Calculated properties

Calculations on Mg3Pd2In (No. 123) with r2SCAN+SOC yield a cell volume of 107.6 Å³ and a number of atoms in the cell of 6. With DFT-PBEsol, we obtain for RbAlCl6 (No. 1) a unit cell volume (8 atoms) of 264.9 Å³ and a volume per atom of 33.12 Å³. With DFT-r2SCAN, we obtain for ZrNiZnAl (No. 187) a conventional cell volume of 123.4 Å³ and a number of formula units Z of 2. Calculations on ScNbP (No. 62) with PET-OMat-S (machine-learned potential) yield a unit cell volume (12 atoms) of 206.6 Å³.